DFT results

According to r²SCAN+rVV10, AsCl2Gd2 (P-3m1) has a unit cell volume of 131.1 Å³ and a number of atoms in the cell of 5.

At the r²SCAN level, SrGa6 (P4/mmm) shows a unit cell volume of 164.3 Å³ and a number of atoms in the cell of 7.

At the r²SCAN level, NbSiSb (P4/nmm) shows a unit cell volume of 109.7 Å³ and a number of formula units Z of 2.

At the PBEsol level, AlTi (P63/mmc) shows a unit cell volume (Z = 2) of 65.20 Å³.

At the SG4 level, AgMgPd2 (C2/m) shows a unit cell volume (Z = 2) of 123.8 Å³ and a volume per atom of 15.48 Å³.

At the HSE06 level, N5Nb4 (I4/m) shows a unit cell volume of 198.8 Å³ and a number of formula units Z of 2.

According to r²SCAN, NaInO2 (sodium indate) (R-3m) has a unit cell volume (hexagonal axes) of 148.0 Å³, a number of atoms in the cell of 12 and a volume per atom of 12.33 Å³.

According to SevenNet-0+D3(BJ) (machine-learned potential), SSe3Sn2 (C2/m) has a unit cell volume of 581.6 Å³ and a number of formula units Z of 4.

According to r²SCAN, PdTi (R-3m) has a unit cell volume (hexagonal axes) of 94.21 Å³ and a number of formula units Z of 3.

According to r²SCAN+rVV10, Ca2PbS3 (P-3m1) has a unit cell volume of 144.3 Å³ and a number of formula units Z of 1.

At the r²SCAN+U level, Cu2O5Y2 (Pnma) shows a unit cell volume of 496.1 Å³ and a number of atoms in the cell of 36.

According to r²SCAN+U, Br8Pu2Rb3 (C2/m) has a unit cell volume of 1154 Å³, a number of formula units Z of 2 and a volume per atom of 44.39 Å³.